Computed values

Compound	Space group	Method	Result
tetragonal Ge1 Si2 Y5	I4/mcm	r²SCAN	cell volume V (Z = 4) 784.0 Å³; volume per atom 24.50 Å³
monoclinic Fe1 Mn1 Na2 O4	P2/m	r2SCAN+U	conventional cell volume (Z = 1) 85.20 Å³; volume per atom 10.65 Å³
monoclinic C4 Mo3 Nb5	Cm	SG4	volume of the unit cell (Z = 2) 316.3 Å³
tetragonal Al1 Nb1 O4	P4̄m2	GGA-PBE	volume of the conventional unit cell (6 atoms) 60.26 Å³
trigonal Al3 As1 N1 P1	P3m1	LDA	conventional cell volume 104.0 Å³; number of atoms in the cell 6
triclinic Fe5 O12 Ti3	P1	r2SCAN+U	unit-cell volume 209.4 Å³; number of formula units Z 1
trigonal Al1 Au1 S2	P3m1	r²SCAN	conventional cell volume 72.73 Å³; number of atoms in the cell 4; volume per atom 18.18 Å³
tetragonal ordered Sn₀.₀₆₂₅Si₀.₄₃₇₅Ge₀.₅	P4̄m2	PW91	volume of the conventional unit cell (16 atoms) 367.9 Å³